G₀W₀@r²SCAN (with r²SCAN's spin-orbit coupling added) gives beta-YF3 a computed minimum direct band gap (G0W0+SOC) of 12.25 eV and a computed difference between the direct and fundamental band gaps (G0W0+SOC) of 0.00 eV. G₀W₀@r²SCAN (with r²SCAN's spin-orbit coupling added) predicts that Mg2ScSbO6 [R3] has a computed minimum direct band gap (G0W0+SOC) of 6.24 eV and a computed difference between the direct and fundamental band gaps (G0W0+SOC) of 0.05 eV. G₀W₀@r²SCAN (with r²SCAN's spin-orbit coupling added) gives elpasolite Rb2NaAlF6 [Fm-3m] a computed minimum direct band gap (G0W0+SOC) of 12.21 eV and a computed difference between the direct and fundamental band gaps (G0W0+SOC) of 0.00 eV.